compound; symmetry; method; remark; result
silver metagermanate; #19; HSE06 + spin-orbit coupling; -; "intrinsic electrical conductivity in the a direction divided by the relaxation time at 900 K 0.0033 ×10¹⁸ per Ω m s; undoped electrical conductivity over relaxation time along the b axis at 900 K 0.0025 ×10¹⁸ per Ω m s; undoped conductivity σ along lattice vector c divided by scattering time τ at 900 K 0.0037 ×10¹⁸ per Ω m s"
LiAg₃O₂; #72; HSE06 + spin-orbit coupling; -; σ/τ (undoped, 900 K) 6.6e-05 ×10¹⁸ per Ω m s
orthorhombic dicalcium silicide; -; HSE06 + spin-orbit coupling; -; "σ/τ (undoped, 600 K) 0.0046 ×10¹⁸ per Ω m s; σ/τ (undoped, 900 K) 0.085 ×10¹⁸ per Ω m s"
HgZnSe2; Cm; r2SCAN + spin-orbit coupling; The undoped crystal's own electrons and holes change the coefficient by 10 μV/K or more up to 10¹⁸ per cm³ at 600 K and up to 10¹⁹ at 900 K, and the second set's often at heavier doping and lower temperature too. Those values, of which some even have their sign reversed, hang on the gap, and on giving electrons and holes the same relaxation time. r2SCAN usually makes a gap too narrow. HSE06 gives these bands a gap of 0.84 eV; "undoped electrical conductivity over relaxation time along the best-conducting direction at 300 K 0.0019 ×10¹⁸ per Ω m s; undoped electrical conductivity over relaxation time along the best-conducting direction at 600 K 0.13 ×10¹⁸ per Ω m s; undoped electrical conductivity over relaxation time along the best-conducting direction at 900 K 0.65 ×10¹⁸ per Ω m s; undoped σ/τ along the second-best conducting axis at 300 K 0.0015 ×10¹⁸ per Ω m s; undoped σ/τ along the second-best conducting axis at 600 K 0.11 ×10¹⁸ per Ω m s; undoped σ/τ along the second-best conducting axis at 900 K 0.57 ×10¹⁸ per Ω m s"
Sn₅TeS₄; #12; r2SCAN + spin-orbit coupling; The undoped crystal's own electrons and holes change the coefficient by 10 μV/K or more up to 10¹⁹ per cm³ at 300 K, up to 10¹⁹ at 600 K and up to 10²⁰ at 900 K, and the second set's often at heavier doping and lower temperature too. Those values hang on the gap, and on giving electrons and holes the same relaxation time. r2SCAN can close a real gap. HSE06 gives these bands no gap; "undoped σ/τ along the least conducting axis at 600 K 4.0 ×10¹⁸ per Ω m s; undoped σ/τ along the least conducting axis at 900 K 8.4 ×10¹⁸ per Ω m s"
SnGeTe2; Pnma; HSE06 + spin-orbit coupling; -; "undoped electrical conductivity over relaxation time along the b axis at 300 K 0.00029 ×10¹⁸ per Ω m s; undoped electrical conductivity over relaxation time along the b axis at 600 K 0.077 ×10¹⁸ per Ω m s; undoped electrical conductivity over relaxation time along the b axis at 900 K 0.66 ×10¹⁸ per Ω m s"
HgCd₄O₅; #12; r2SCAN + spin-orbit coupling; The undoped crystal's own electrons and holes change the coefficient by 10 μV/K or more up to 10²¹ per cm³ at 300 K, up to 10²¹ at 600 K and up to 10²¹ at 900 K, and the second set's often at heavier doping and lower temperature too. Those values hang on the overlap, and on giving electrons and holes the same relaxation time. r2SCAN can close a real gap; "σ/τ (undoped, 300 K) 18 ×10¹⁸ per Ω m s; σ/τ (undoped, 600 K) 22 ×10¹⁸ per Ω m s; σ/τ (undoped, 900 K) 27 ×10¹⁸ per Ω m s"
mercury(II) hydroxide fluoride; #19; r2SCAN + spin-orbit coupling; -; "intrinsic electrical conductivity in the a direction divided by the relaxation time at 900 K 0.00034 ×10¹⁸ per Ω m s; undoped electrical conductivity over relaxation time along the b axis at 900 K 0.00030 ×10¹⁸ per Ω m s; undoped conductivity σ along lattice vector c divided by scattering time τ at 900 K 0.00053 ×10¹⁸ per Ω m s"
Hg2GeO4; Fddd; r2SCAN + spin-orbit coupling; The undoped crystal's own electrons and holes change the coefficient by 10 μV/K or more up to 10¹⁸ per cm³ at 900 K, and the second set's often at heavier doping and lower temperature too. Those values hang on the gap, and on giving electrons and holes the same relaxation time. r2SCAN usually makes a gap too narrow. HSE06 gives these bands a gap of 2.47 eV; σ/τ (undoped, 900 K) 0.0012 ×10¹⁸ per Ω m s
cristobalite-like germanium diselenide; #122; r2SCAN + spin-orbit coupling; -; "intrinsic electrical conductivity in the a direction divided by the relaxation time at 900 K 0.00013 ×10¹⁸ per Ω m s; undoped conductivity σ along lattice vector c divided by scattering time τ at 900 K 0.00015 ×10¹⁸ per Ω m s"
CuTaS₃; #62; r2SCAN + spin-orbit coupling; The undoped crystal's own electrons and holes change the coefficient by 10 μV/K or more up to 10¹⁹ per cm³ at 600 K and up to 10²⁰ at 900 K, and the second set's often at heavier doping and lower temperature too. Those values, of which some even have their sign reversed, hang on the gap, and on giving electrons and holes the same relaxation time. r2SCAN usually makes a gap too narrow; "undoped conductivity σ along lattice vector c divided by scattering time τ at 300 K 5.3e-06 ×10¹⁸ per Ω m s; undoped conductivity σ along lattice vector c divided by scattering time τ at 600 K 0.0046 ×10¹⁸ per Ω m s; undoped conductivity σ along lattice vector c divided by scattering time τ at 900 K 0.053 ×10¹⁸ per Ω m s"
hafnium nitride iodide; #166; HSE06 + spin-orbit coupling; -; "intrinsic electrical conductivity in the a direction divided by the relaxation time at 900 K 0.0041 ×10¹⁸ per Ω m s; undoped conductivity σ along lattice vector c divided by scattering time τ at 900 K 0.00031 ×10¹⁸ per Ω m s"